magnesium manganese oxide (Mg3MnO4) [No. 12] / rigid-ion Morse (force field) / unit cell volume (16 atoms) 157.9 Å³
scandium aluminum selenide (ScAl3Se6) [No. 163] / r2SCAN / unit cell volume (20 atoms) 662.0 Å³ / volume per atom 33.10 Å³
barium calcium niobium fluoride (BaCa7Nb8F48) [No. 1] / r2SCAN / unit cell volume (64 atoms) 1176 Å³
Sc3RuGa2AlZn2 [No. 38] / SG4 / unit cell volume 307.7 Å³ / number of atoms in the cell 18
intermetallic Cu13Ga2 [No. 2] / r2SCAN / unit cell volume 177.6 Å³ / number of formula units Z 1 / volume per atom 11.84 Å³
Sr3CaS4 [P4/mmm] / HSE06 / unit cell volume 212.2 Å³ / number of formula units Z 1 / volume per atom 26.52 Å³
PrBi2O4Br [P4/mmm] / PBEsol / unit cell volume (8 atoms) 139.5 Å³
Cd7S5Se2 [I-4m2] / PET-MAD-S 1.6+D3(BJ) (machine-learned potential) / unit cell volume (Z = 2) 725.2 Å³ / volume per atom 25.90 Å³
Cu2AgSn2 [P3m1] / PBEsol / unit cell volume 90.90 Å³ / number of atoms in the cell 5
rubidium potassium manganese oxide (Rb2K2Mn3O5) [No. 2] / PBE+U / unit cell volume 448.1 Å³ / number of atoms in the cell 24
copper gallium aluminum selenide (Cu2GaAlSe4) [No. 82] / PET-OMat-S (machine-learned potential) / unit cell volume 358.3 Å³ / number of formula units Z 2
Cs2LiRhF6 [P-3m1] / TM / unit cell volume (Z = 1) 165.4 Å³
intermetallic IrNi2Cu [No. 47] / PBE / unit cell volume 48.63 Å³ / number of formula units Z 1
Ge3SeTe2 [Immm] / r²SCAN0 / unit cell volume (Z = 2) 297.9 Å³
Ni3Fe [Fm-3m] / AM05 / unit cell volume 170.5 Å³ / number of formula units Z 4 / volume per atom 10.65 Å³
Ta6Co8Zn15 [Fm-3m] / PBE / unit cell volume (Z = 4) 1660 Å³ / volume per atom 14.31 Å³
intermetallic MgWPd6 [No. 123] / EAM (force field) / unit cell volume (Z = 1) 128.6 Å³
Mn4Pd8MgGaBi2 [No. 12] / HISS / unit cell volume 535.3 Å³ / number of atoms in the cell 32 / volume per atom 16.73 Å³
ZnCN2 [No. 166] / r²SCAN+rVV10 / unit cell volume (hexagonal axes, Z = 3) 125.6 Å³ / volume per atom 10.47 Å³
LiCa3YMg3SeS7 [No. 8] / r2SCAN / unit cell volume 659.5 Å³ / number of atoms in the cell 32 / volume per atom 20.61 Å³
intermetallic Ta2Ag [No. 65] / r2SCAN / unit cell volume 211.5 Å³ / number of atoms in the cell 12 / volume per atom 17.62 Å³
CuPN2 [No. 122] / r2SCAN / unit cell volume 152.6 Å³ / number of atoms in the cell 16
titanium gold arsenide (Ti2Au5As2) [No. 63] / r²SCAN+rVV10 / unit cell volume 2532 Å³ / number of formula units Z 16 / volume per atom 17.58 Å³
Ta3Ir2NiZnAl2 [No. 38] / HSE12s / unit cell volume 269.2 Å³ / number of formula units Z 2 / volume per atom 14.96 Å³